Computed values

Task: estimate the r²SCAN+rVV10 result for Cu₂HgSnTe₂S₂ (space group #42) (remark: without LO-TO splitting).
Answer: highest optical phonon frequency at Γ 296 cm^-1

Q: What does PBEsol+DMFT at 600 K with U = 5.6 eV and a fixed double counting give for Fe₂Co₂Al₇ (space group #166) (u: 5.6, double counting: fixed, bands: pbesol, kelvin: 600)?
A: The share of the density of states projected onto magnetic ions at the poorer gap edge in dynamical mean-field theory (0 if there is no gap or a wide band sets it) is 0.00 %.

Q: What does DFT-r2SCAN give for KPd₄Sn₂ (space group #140)?
A: The shear modulus G is 20 GPa and the E is 56 GPa.

Task: estimate the DFT-r2SCAN result for LaCmBr₆ (space group #174).
Answer: net magnetic moment μ 0.88 Bohr magnetons per atom